First-principles data

* TaIr (Cmcm, no. 63): DFT-r2SCAN bulk elastic modulus 274 GPa
* Rb₂YGaCl₆ (R3̄, no. 148): r2SCAN with spin–orbit coupling spin splitting of the valence band 0.00 meV, valence-band spin-splitting coefficient α 0.00 eV Å, conduction band spin-splitting energy 0.00 meV, spin-splitting parameter α of the conduction band 0.00 eV Å